{"compound": "C20H36Cl2CuN12O8", "space_group": "P-1", "method": "HSE", "size of the largest magnetic moment inside any copper atomic sphere [Bohr magnetons]": 0.69}
{"compound": "Ti2Rb3Cl9", "space_group": "Cmc2_1", "method": "HSE", "size of the largest magnetic moment inside any titanium atomic sphere [Bohr magnetons]": 0.80}
{"compound": "Rb2CeCu3F12", "space_group": "Cm", "method": "HSE", "size of the largest magnetic moment inside any copper atomic sphere [Bohr magnetons]": 0.82}
{"compound": "K2BP2O8", "space_group": "I-42d", "method": "HSE", "size of the largest magnetic moment inside any oxygen atomic sphere [Bohr magnetons]": 0.18}
{"compound": "CoCuRbCl4", "space_group": "P2_1/m", "method": "HSE", "size of the largest magnetic moment inside any cobalt atomic sphere [Bohr magnetons]": 2.57}
{"compound": "CrGaInF6", "space_group": "C2", "method": "HSE", "size of the largest magnetic moment inside any chromium atomic sphere [Bohr magnetons]": 3.16}
{"compound": "Cu2Bi4LaSr3O12", "space_group": "P1", "method": "HSE", "size of the largest magnetic moment inside any copper atomic sphere [Bohr magnetons]": 0.66}
{"compound": "IrHfBiO6", "space_group": "P-31c", "method": "HSE", "size of the largest magnetic moment inside any iridium atomic sphere [Bohr magnetons]": 0.91, "size of the largest magnetic moment inside any oxygen atomic sphere [Bohr magnetons]": 0.14}
{"compound": "CoCuRb2Br6", "space_group": "P-1", "method": "HSE", "size of the largest magnetic moment inside any cobalt atomic sphere [Bohr magnetons]": 2.62, "size of the largest magnetic moment inside any copper atomic sphere [Bohr magnetons]": 0.51}
{"compound": "Sr2NiAsO6", "space_group": "Fm-3m", "method": "HSE", "size of the largest magnetic moment inside any nickel atomic sphere [Bohr magnetons]": 1.83, "size of the largest magnetic moment inside any oxygen atomic sphere [Bohr magnetons]": 0.25}
{"compound": "Rb2UBr4F2", "space_group": "C2/m", "method": "HSE", "size of the largest magnetic moment inside any uranium atomic sphere [Bohr magnetons]": 1.59}
{"compound": "CrIn2CdCl6", "space_group": "I4/m", "method": "HSE", "size of the largest magnetic moment inside any chromium atomic sphere [Bohr magnetons]": 3.44}
{"compound": "PdTlF6", "space_group": "P-1", "method": "HSE", "size of the largest magnetic moment inside any palladium atomic sphere [Bohr magnetons]": 0.63}
{"compound": "MnHg2CsBr8", "space_group": "P-1", "method": "HSE", "size of the largest magnetic moment inside any manganese atomic sphere [Bohr magnetons]": 3.94}
{"compound": "V2O3F3", "space_group": "P1", "method": "HSE", "size of the largest magnetic moment inside any vanadium atomic sphere [Bohr magnetons]": 0.70, "size of the largest magnetic moment inside any oxygen atomic sphere [Bohr magnetons]": 0.11}
{"compound": "Co2MgAgF8", "space_group": "Amm2", "method": "HSE", "size of the largest magnetic moment inside any cobalt atomic sphere [Bohr magnetons]": 2.64, "size of the largest magnetic moment inside any silver atomic sphere [Bohr magnetons]": 0.61}
{"compound": "C4H12N2O10P2V2", "space_group": "P2_1/c", "method": "HSE", "size of the largest magnetic moment inside any vanadium atomic sphere [Bohr magnetons]": 0.70}
{"compound": "ZnIrCl6", "space_group": "C2", "method": "HSE", "size of the largest magnetic moment inside any iridium atomic sphere [Bohr magnetons]": 0.58}
{"compound": "Nd5Ce3N8", "space_group": "R-3m", "method": "HSE", "remark": "4f moments left out", "size of the largest magnetic moment inside any cerium atomic sphere [Bohr magnetons]": 0.85}